DFT results

1. YCrB$_4$ (space group Cmmm): OFR2 unit-cell volume 232.0 Å³, number of atoms in the cell 24
2. Ag3Rh4O8 (space group R-3m): r2SCAN meta-GGA unit-cell volume (hexagonal axes) 609.3 Å³, number of formula units Z 3
3. MnTiF6 (space group Fm-3m): MACE-MPA-0 (machine-learned potential) unit-cell volume (32 atoms) 522.7 Å³
4. Ga$_2$AlP$_3$ (space group Cmc2$_1$): r2SCAN meta-GGA unit-cell volume 488.9 Å³, number of formula units Z 4, volume per atom 20.37 Å³